Simulation summary

Calculations on Mn₂GeCl₆ in P-31m, trigonal with DFT-LDA yield a magnetic moment of 1.11 μ_B/atom.
With r2SCAN meta-GGA, we obtain for the Ta-Mo-Os compound Ta₇Mo₅Os₄ in P-43m, cubic a magnetic moment of 0.00 μ_B/atom.
Calculations on the La-Co-Ir-Al compound LaCoIr₂Al₄ in R-3m, rhombohedral with r2SCAN meta-GGA yield a magnetic moment of 0.00 μ_B/atom.
Calculations on the vanadium platinum boride V₂Pt₆B in Fm-3m, cubic with SCAN yield a magnetic moment of 0.55 μ_B/atom.
Calculations on InAsSe in Pnma with r2SCAN+rVV10 yield a magnetic moment of 0.00 μ_B/atom.
Calculations on LaMn12 in I4/mmm with HSE06 hybrid DFT yield a magnetic moment of 3.63 μ_B/atom.
With r2SCAN meta-GGA, we obtain for the lithium copper antimonide Li₂CuSb in F-43m, cubic a magnetic moment of 0.00 μ_B/atom.
With r2SCAN meta-GGA, we obtain for the sodium manganese selenide Na₂Mn₂Se₃ in C2/c, monoclinic a magnetic moment of 0.00 μ_B/atom.
With DFT-LDA, we obtain for CdI2-type VTe₂ (-0.5% uniaxial strain along [0001]) a magnetic moment of 0.16 μ_B/atom.
Calculations on EuNa₂IO₆ in P2₁/c, monoclinic with r2SCAN meta-GGA yield a magnetic moment of 0.60 μ_B/atom.
Calculations on CsW₆Sb₂O₂₆N in R3, rhombohedral with r2SCAN+U yield a magnetic moment of 0.00 μ_B/atom.
With r2SCAN meta-GGA, we obtain for the Sc-Ru-Bi compound Sc₈RuBi₂ in Immm, orthorhombic a magnetic moment of 0.00 μ_B/atom.
With r2SCAN+U, we obtain for MnF3 in P212121 a magnetic moment of 1.00 μ_B/atom.
Calculations on grattarolaite (Fe₃PO₇) with WC (remark: not the ground state) yield a magnetic moment of 1.36 μ_B/atom.
Calculations on SiTeI₂ in Pna2₁, orthorhombic with r2SCAN meta-GGA yield a magnetic moment of 0.00 μ_B/atom.
With GGA-PBEsol, we obtain for Fe₃Sr₃Si₂SbO₁₄ in P321, trigonal (spins parallel) a magnetic moment of 0.65 μ_B/atom.
With r2SCAN meta-GGA, we obtain for TaNbMn2Ni4 in P4/nmm (2 + 2 superlattice) a magnetic moment of 0.70 μ_B/atom.
Calculations on W2MnSe4Te2 in P3m1 with HSE06 hybrid DFT (remark: not the ground state) yield a magnetic moment of 0.35 μ_B/atom.
Calculations on the calcium nickel nitride CaNi₅N₄ in P-4m2, tetragonal with r2SCAN meta-GGA yield a magnetic moment of 0.24 μ_B/atom.
With r2SCAN meta-GGA, we obtain for LaY3Sb4 in Pm-3m a magnetic moment of 0.00 μ_B/atom.
Calculations on Bi2AuTe5 in R-3m with r2SCAN+D4 yield a magnetic moment of 0.00 μ_B/atom.
Calculations on a slab model of the (100) surface of Mn-Hg compound Mn₂Hg₅ (about 10 Å thick, with Ag for the outermost Hg) with GGA-PBEsol yield a magnetic moment of 1.11 μ_B/atom.
With r2SCAN meta-GGA, we obtain for the Ba-Pd-In compound Ba₄PdIn₃ in Pmm2, orthorhombic a magnetic moment of 0.09 μ_B/atom.
Calculations on the rhodium tungsten oxide Rh₂WO₆ in P4₂/mnm, tetragonal with r2SCAN+rVV10 yield a magnetic moment of 0.00 μ_B/atom.